DFT results

DFT (r2SCAN) gives Sn2CdBeSbAs3 (Cm) (-3.6% (001) biaxial strain) a lowest zone-center optical phonon frequency (negative if imaginary) of 51.70 cm^-1. r2SCAN+rVV10 and r2SCAN predicts that Ca2Sr2SbAsO (I4mm) (remark: signs depend on the cell's orientation) has a piezoelectric strain constant d15 of 0.0 pC/N, a piezoelectric strain constant d31 of -2.2 pC/N and a piezoelectric strain constant d33 of 8.2 pC/N.